Computed values

DFT-HSE06 gives tetragonal Mn2TiO6 [P42/mnm, tetragonal] a calculated E_g^dir of 1.92 eV. DFT-HSE06 predicts that rhombohedral Bi2SnTe4 [R-3m, rhombohedral] has a calculated E_g^dir of 0.84 eV and a calculated band gap including spin-orbit coupling of 0.00 eV.